DFT results

formula & symmetry & theory & unit-cell volume (hexagonal axes, Z = 3) [Å³] \\
\hline
Cs3K2AuSb2 & R-3m & DFT-HSE06 & 1008 \\